9R perovskite barium metasilicate | GGA-PBEsol | conventional cell volume (hexagonal axes) 525.8 Å³ | number of formula units Z 9
Ru4Ir3RhCo2 (C2) | PET-OMat-S (machine-learned potential) | unit-cell volume 269.0 Å³ | number of formula units Z 2